Calculated properties

NbWMo3 (space group I4mm) by PET-OMat-S (machine-learned potential) -> arithmetic mean of the Voigt and Reuss shear moduli 101.4 GPa, polycrystalline Young's modulus (Hill) 266.8 GPa, elastic stiffness coefficient c$_{11}$ 421.2 GPa, elastic stiffness coefficient c$_{12}$ 154.8 GPa, elastic stiffness coefficient c$_{13}$ 152.2 GPa, elastic stiffness coefficient c$_{33}$ 412.9 GPa
SrZnO$_{2}$ (space group #123) by SevenNet-l3i5 (machine-learned potential) -> arithmetic mean of the Voigt and Reuss shear moduli 49.75 GPa, polycrystalline Young's modulus (Hill) 127.5 GPa, elastic stiffness coefficient c$_{11}$ 191.5 GPa, elastic stiffness coefficient c$_{12}$ 137.6 GPa, elastic stiffness coefficient c$_{13}$ 29.08 GPa, elastic stiffness coefficient c$_{33}$ 147.5 GPa
TaAlSi (space group #43) by PET-OMAD-S (machine-learned potential) -> arithmetic mean of the Voigt and Reuss shear moduli 86.51 GPa, polycrystalline Young's modulus (Hill) 219.7 GPa, ν (Hill average) 0.270, longitudinal sound speed in the polycrystalline material 5.648 km s⁻¹, transverse acoustic velocity v$_{T}$ in polycrystalline form 3.172 km s⁻¹, elastic-constant Debye temperature T$_{D}$ 424.3 K
Ti$_{2}$Co$_{3}$NiGe$_{4}$ (space group #21) by PET-OMat-S (machine-learned potential) -> arithmetic mean of the Voigt and Reuss shear moduli 47.39 GPa, polycrystalline Young's modulus (Hill) 128.5 GPa, maximum zone-centre vibrational frequency of the computational cell 354.8 cm-1, ν (Hill average) 0.355, longitudinal sound speed in the polycrystalline material 5.367 km s⁻¹, transverse acoustic velocity v$_{T}$ in polycrystalline form 2.541 km s⁻¹
NaCl-type SrS by PBEsol -> arithmetic mean of the Voigt and Reuss shear moduli 34.62 GPa, polycrystalline Young's modulus (Hill) 85.38 GPa, elastic stiffness coefficient c$_{11}$ 122.8 GPa, elastic stiffness coefficient c$_{12}$ 18.56 GPa, elastic stiffness coefficient c$_{44}$ 26.18 GPa, maximum zone-centre vibrational frequency of the computational cell 217.4 cm-1
ordered Cs$_{2}$Se$_{0.5}$Te$_{0.5}$ (space group #166) by PET-OMat-S (machine-learned potential) -> arithmetic mean of the Voigt and Reuss shear moduli 3.86 GPa, polycrystalline Young's modulus (Hill) 10.33 GPa, elastic stiffness coefficient c$_{11}$ 15.29 GPa, elastic stiffness coefficient c$_{12}$ 7.99 GPa, elastic stiffness coefficient c$_{13}$ 8.82 GPa, elastic stiffness coefficient c$_{33}$ 15.06 GPa
BeZnGe$_{2}$As$_{4}$ (space group #82) by SevenNet-l3i5+D3(BJ) (machine-learned potential) -> arithmetic mean of the Voigt and Reuss shear moduli 25.47 GPa, polycrystalline Young's modulus (Hill) 68.57 GPa, elastic stiffness coefficient c$_{11}$ 96.40 GPa, elastic stiffness coefficient c$_{12}$ 63.29 GPa, elastic stiffness coefficient c$_{13}$ 62.05 GPa, elastic stiffness coefficient c$_{33}$ 102.0 GPa
Sr$_{3}$AsBi (space group #59) by SevenNet-0 (machine-learned potential) -> arithmetic mean of the Voigt and Reuss shear moduli 11.61 GPa, polycrystalline Young's modulus (Hill) 30.63 GPa, ν (Hill average) 0.319, longitudinal sound speed in the polycrystalline material 2.996 km s⁻¹, transverse acoustic velocity v$_{T}$ in polycrystalline form 1.545 km s⁻¹, elastic-constant Debye temperature T$_{D}$ 154.1 K
CoAgCu6 (space group P2/m) by SevenNet-l3i5 (machine-learned potential) -> arithmetic mean of the Voigt and Reuss shear moduli 41.01 GPa, polycrystalline Young's modulus (Hill) 113.1 GPa, ν (Hill average) 0.379, longitudinal sound speed in the polycrystalline material 4.816 km s⁻¹, transverse acoustic velocity v$_{T}$ in polycrystalline form 2.127 km s⁻¹, elastic-constant Debye temperature T$_{D}$ 307.6 K
ZrTi$_{2}$CuGa$_{2}$ (space group #139) by MACE-MPA-0 (machine-learned potential) -> arithmetic mean of the Voigt and Reuss shear moduli 50.20 GPa, polycrystalline Young's modulus (Hill) 131.5 GPa, elastic stiffness coefficient c$_{11}$ 164.9 GPa, elastic stiffness coefficient c$_{12}$ 76.03 GPa, elastic stiffness coefficient c$_{13}$ 97.93 GPa, elastic stiffness coefficient c$_{33}$ 163.7 GPa
B$_{7}$N$_{5}$P$_{2}$ (space group #119) by PBEsol -> arithmetic mean of the Voigt and Reuss shear moduli 268.5 GPa, polycrystalline Young's modulus (Hill) 614.8 GPa, elastic stiffness coefficient c$_{11}$ 651.6 GPa, elastic stiffness coefficient c$_{12}$ 50.77 GPa, elastic stiffness coefficient c$_{13}$ 148.5 GPa
MoCo$_{2}$Al$_{3}$ (space group #123) by SevenNet-l3i5 (machine-learned potential) -> arithmetic mean of the Voigt and Reuss shear moduli 65.70 GPa, polycrystalline Young's modulus (Hill) 176.0 GPa, elastic stiffness coefficient c$_{11}$ 234.3 GPa, elastic stiffness coefficient c$_{12}$ 151.4 GPa, elastic stiffness coefficient c$_{13}$ 164.6 GPa, elastic stiffness coefficient c$_{33}$ 214.0 GPa
ordered AgAl$_{0.5}$Ga$_{0.5}$S$_{2}$ (space group #82) by LDA -> arithmetic mean of the Voigt and Reuss shear moduli 22.62 GPa, polycrystalline Young's modulus (Hill) 62.00 GPa, maximum zone-centre vibrational frequency of the computational cell 434.5 cm-1, ν (Hill average) 0.370, longitudinal sound speed in the polycrystalline material 4.937 km s⁻¹, transverse acoustic velocity v$_{T}$ in polycrystalline form 2.241 km s⁻¹
Sc$_{3}$PtMn$_{2}$ (space group #123) by MACE-MPA-0 (machine-learned potential) -> arithmetic mean of the Voigt and Reuss shear moduli 41.58 GPa, polycrystalline Young's modulus (Hill) 105.7 GPa, elastic stiffness coefficient c$_{11}$ 114.4 GPa, elastic stiffness coefficient c$_{12}$ 62.68 GPa, elastic stiffness coefficient c$_{13}$ 55.24 GPa, elastic stiffness coefficient c$_{33}$ 115.5 GPa
RbCa$_{2}$TaO$_{5}$ (space group #71) by PET-OMat-S (machine-learned potential) -> arithmetic mean of the Voigt and Reuss shear moduli 56.75 GPa, polycrystalline Young's modulus (Hill) 144.8 GPa, ν (Hill average) 0.276, longitudinal sound speed in the polycrystalline material 5.917 km s⁻¹, transverse acoustic velocity v$_{T}$ in polycrystalline form 3.292 km s⁻¹, elastic-constant Debye temperature T$_{D}$ 442.3 K
Mg$_{2}$PbSiPAs$_{3}$ (space group #1) by PET-OMAD-S (machine-learned potential) -> arithmetic mean of the Voigt and Reuss shear moduli 20.56 GPa, polycrystalline Young's modulus (Hill) 54.60 GPa, ν (Hill average) 0.328, longitudinal sound speed in the polycrystalline material 4.264 km s⁻¹, transverse acoustic velocity v$_{T}$ in polycrystalline form 2.157 km s⁻¹, elastic-constant Debye temperature T$_{D}$ 245.1 K
MnSnF$_{6}$ (space group #2) by r2SCAN -> arithmetic mean of the Voigt and Reuss shear moduli 20.24 GPa, polycrystalline Young's modulus (Hill) 42.20 GPa, maximum spin magnetic moment on a single atom 4.427 μB, ν (Hill average) 0.043, longitudinal sound speed in the polycrystalline material 3.212 km s⁻¹, transverse acoustic velocity v$_{T}$ in polycrystalline form 2.220 km s⁻¹
CaLiBi (space group #139) by PET-OMAD-S (machine-learned potential) -> arithmetic mean of the Voigt and Reuss shear moduli 18.05 GPa, polycrystalline Young's modulus (Hill) 45.41 GPa, elastic stiffness coefficient c$_{11}$ 58.15 GPa, elastic stiffness coefficient c$_{12}$ 27.11 GPa, elastic stiffness coefficient c$_{13}$ 12.20 GPa, elastic stiffness coefficient c$_{33}$ 62.38 GPa
TiCuSiP (space group P4/nmm) by MACE-MPA-0 (machine-learned potential) -> arithmetic mean of the Voigt and Reuss shear moduli 77.37 GPa, polycrystalline Young's modulus (Hill) 191.0 GPa, elastic stiffness coefficient c$_{11}$ 206.3 GPa, elastic stiffness coefficient c$_{12}$ 87.22 GPa, elastic stiffness coefficient c$_{13}$ 66.98 GPa, elastic stiffness coefficient c$_{33}$ 222.3 GPa
MgGa$_{2}$S$_{4}$ (space group #111) by PBEsol+D3(BJ)-ATM -> arithmetic mean of the Voigt and Reuss shear moduli 23.23 GPa, polycrystalline Young's modulus (Hill) 60.45 GPa, elastic stiffness coefficient c$_{11}$ 76.22 GPa, elastic stiffness coefficient c$_{12}$ 58.05 GPa, elastic stiffness coefficient c$_{13}$ 33.78 GPa
Heusler Rh$_{2}$CuSn by PET-OMAD-S (machine-learned potential) -> arithmetic mean of the Voigt and Reuss shear moduli 62.02 GPa, polycrystalline Young's modulus (Hill) 167.5 GPa, elastic stiffness coefficient c$_{11}$ 225.3 GPa, elastic stiffness coefficient c$_{12}$ 167.5 GPa, elastic stiffness coefficient c$_{44}$ 102.7 GPa, ν (Hill average) 0.350
K$_{2}$Ca$_{2}$SbBi (space group #99) by PET-OMAD-S (machine-learned potential) -> arithmetic mean of the Voigt and Reuss shear moduli 10.12 GPa, polycrystalline Young's modulus (Hill) 25.56 GPa, elastic stiffness coefficient c$_{11}$ 39.92 GPa, elastic stiffness coefficient c$_{12}$ 2.60 GPa, elastic stiffness coefficient c$_{13}$ 11.61 GPa, elastic stiffness coefficient c$_{33}$ 30.40 GPa
HfCr$_{2}$In (space group #123) by PET-OMat-S (machine-learned potential) (remark: not the ground state) -> arithmetic mean of the Voigt and Reuss shear moduli 60.22 GPa, polycrystalline Young's modulus (Hill) 151.6 GPa, elastic stiffness coefficient c$_{11}$ 174.6 GPa, elastic stiffness coefficient c$_{12}$ 51.95 GPa, elastic stiffness coefficient c$_{13}$ 86.79 GPa, elastic stiffness coefficient c$_{33}$ 144.2 GPa
Na2BaSnBr6 (space group R3) by MACE-MPA-0 (machine-learned potential) -> arithmetic mean of the Voigt and Reuss shear moduli 5.80 GPa, polycrystalline Young's modulus (Hill) 15.45 GPa, elastic stiffness coefficient c$_{11}$ 24.60 GPa, elastic stiffness coefficient c$_{12}$ 13.70 GPa, elastic stiffness coefficient c$_{13}$ 11.20 GPa, elastic stiffness coefficient c$_{33}$ 19.09 GPa